DFT results

1. Cs2SrOsO6 (Fm-3m): GGA-PBEsol cell volume 659.5 Å³, number of formula units Z 4
2. MnPd5 (P-62m): PET-OMat-S (machine-learned potential) (remark: not the ground state) unit cell volume (Z = 1) 91.15 Å³
3. ZrAuIn (P63mc): HSEsol cell volume V (6 atoms) 122.1 Å³
4. Sn3ZnO4 (I4mm): SevenNet-l3i5+D3(BJ) (machine-learned potential) cell volume V (16 atoms) 277.3 Å³
5. GaIn2As3 (Immm): GGA-PBEsol cell volume 255.8 Å³, number of atoms in the cell 12
6. PdNiSi2 (Pmc21): r2SCAN meta-GGA unit-cell volume (8 atoms) 106.6 Å³, volume per atom 13.32 Å³
7. Cu3Ru5 (P-6m2): r2SCAN-L unit-cell volume (8 atoms) 106.1 Å³
8. CaSrSb4O8 (Cm): rev-vdW-DF2 unit-cell volume 486.1 Å³, number of formula units Z 2
9. K2S (P63/mmc): HSEsol unit cell volume (6 atoms) 165.7 Å³, volume per atom 27.62 Å³
10. In3As2Sb (I-4m2): DFT-LDA conventional cell volume (12 atoms) 355.3 Å³, volume per atom 29.61 Å³
11. Sc6TeS12 (R-3): PET-OMat-S (machine-learned potential) unit-cell volume (hexagonal axes) 1203 Å³, number of atoms in the cell 57, volume per atom 21.10 Å³
12. ZrY2Sb3 (I4/mmm): MACE-MPA-0 (machine-learned potential) unit cell volume 336.0 Å³, number of atoms in the cell 12
13. SnPb2SeTe2 (Imm2): r2SCAN+rVV10 unit cell volume 379.5 Å³, number of atoms in the cell 12
14. Ba2NaKBr6 (R3): HSE06 hybrid DFT unit cell volume (hexagonal axes) 1208 Å³, number of formula units Z 3, volume per atom 40.28 Å³
15. Zr4Sn2CN (P-3m1): WC unit cell volume 139.4 Å³, number of formula units Z 1
16. Mg2CaSb2 (P-3m1): SevenNet-0 (machine-learned potential) volume of the unit cell (Z = 1) 144.4 Å³